Simulation summary

Formula & Theory & Remark & Electronic permittivity of the film along the normal \\
\hline
film of trigonal SiO$_2$ (10$\bar{1}$0) on hexagonal WC (11$\bar{2}$0) & r2SCAN+rVV10 & this method missed its lab check & 2.43 \\